{"formula": "orthorhombic GdSb2", "sg": "Cmce", "xc": "r2SCAN+rVV10", "bulk modulus K [GPa]": 64}
{"formula": "orthorhombic CaFeGaO4", "sg": "Cmcm", "xc": "r2SCAN+U", "bulk modulus K [GPa]": 121}
{"formula": "YPdLi4", "sg": "F-43m", "xc": "PET-MAD-S 1.6 (machine-learned potential)", "bulk modulus K [GPa]": 40}
{"formula": "fergusonite LuNbO4", "xc": "r²SCAN", "bulk modulus K [GPa]": 162}
{"formula": "monoclinic La2MnAlS6", "sg": "P2_1/c", "xc": "r²SCAN", "bulk modulus K [GPa]": 71}
{"formula": "ScZrFe2Si2C", "sg": "Cm", "xc": "r²SCAN", "bulk modulus K [GPa]": 129}
{"formula": "orthorhombic ScNbIr2Bi2", "sg": "Pmn2_1", "xc": "r²SCAN", "bulk modulus K [GPa]": 141}
{"formula": "tetragonal Ca2Pd3AuGa4", "sg": "P-4m2", "xc": "r²SCAN", "bulk modulus K [GPa]": 89}